| Formula | Symmetry | Case | Theory | Remark | Result |
|---|---|---|---|---|---|
| Ti2Cu2La2Ba2O11 | #123 | - | r2SCAN | - | gap slope with pressure 5.9 meV/GPa; calculated gap slope with log volume -0.84 eV; log moment slope with log volume 0.12; hydrostatic bulk modulus 142 GPa |
| monoclinic Ga2O3 | - | gold at an interstitial site (Au(i)), at the allowed chemical potentials that minimize its formation energy | r2SCAN with HSE06 band edges | further charges may be stable | formation energy with Fermi level at valence band top (charge +3) -0.02 eV; formation energy with Fermi level at valence band top (charge +1) 2.19 eV |